Simulation summary

Compound, Symmetry, Theory, Remark, Result
orthorhombic CaVO₃, -, r2SCAN+U+rVV10, -, volume of the conventional unit cell (Z = 4) 213.6 Å³
Hf2 N2 O1, "I4/mmm, #139", SevenNet-l3i5+D3(BJ) (machine-learned potential), -, cell volume (Z = 2) 172.2 Å³
RbPaS3, I4/mcm, HSEsol, -, unit-cell volume (20 atoms) 557.4 Å³
Al2 As1 Ga1 Sb2, "P3m1, #156", DFT-r2SCAN, -, unit-cell volume (6 atoms) 162.0 Å³
cubic SrZrO3, Pm-3m, DFT-r2SCAN, -, unit cell volume (Z = 1) 71.25 Å³
Ca1 Co3 Nb1 Ta1, "I4/mmm, #139", PET-OMat-S (machine-learned potential), -, cell volume V 390.7 Å³; number of atoms in the cell 24; volume per atom 16.28 Å³
C₁₁H₁₆O₂, "P2₁, #4", r2SCAN+rVV10, -, cell volume V 460.5 Å³; number of atoms in the cell 58
Zn3STe2, C222, DFT-PBEsol, -, unit cell volume (Z = 2) 268.8 Å³
As1 Ga4 P1 Sb2, "Pmm2, #25", DFT-PBEsol, -, unit cell volume (8 atoms) 198.1 Å³; volume per atom 24.76 Å³
Hg4 S1 Se1 Te2, "P3m1, #156", PET-MAD-S 1.6 (machine-learned potential), -, conventional cell volume 253.4 Å³; number of atoms in the cell 8
Cu2 Mn1 Ni1, "I4/mmm, #139", HISS, -, volume of the conventional unit cell 102.9 Å³; number of formula units Z 2
C1 Mn2 Zn1, "R3m, #160", DFT-r2SCAN, doubtful, "unit-cell volume (hexagonal axes, 12 atoms) 135.5 Å³"
Nb3AlC2, P63/mmc, rev-vdW-DF2, -, cell volume V 160.8 Å³; number of atoms in the cell 12; volume per atom 13.40 Å³
lead telluride, "Fm3̄m, #225", r2SCAN+rVV10, -, unit cell volume (8 atoms) 273.4 Å³
C1 N1 Ti1 V1, "P4/nmm, #129", DFT-r2SCAN, -, volume of the unit cell (8 atoms) 74.04 Å³; volume per atom 9.255 Å³
Lu2 Mo4 O15, "P2₁/c, #14", DFT-r2SCAN, -, cell volume (Z = 2) 646.8 Å³